Simulation summary

ordered SnSe0.5S1.5 (space group #166); SevenNet-l3i5 (machine-learned potential); conventional cell volume (hexagonal axes) 915.6 Å³; number of atoms in the cell 36
C2H6N2S (space group #2); r²SCAN+rVV10; volume of the conventional unit cell 421.5 Å³; number of atoms in the cell 44
Ga2AlN3 (space group #156); rVV10; unit cell volume (6 atoms) 69.42 Å³
B5N4Sb (space group #82); DFT (LDA); cell volume V (20 atoms) 154.1 Å³